Calculated properties

* Cu6MgO8 in Fm-3m, (111) surface: PET-MAD E_ads(H2, molecular) (MLIP energies and geometries) -0.18 eV